Computed values

| Formula | Symmetry | Theory | Volume of the conventional unit cell [Å³] | Number of atoms in the cell |
|---|---|---|---|---|
| Zr3SbN | Cmcm | DFT (r2SCAN) | 364.4 | 20 |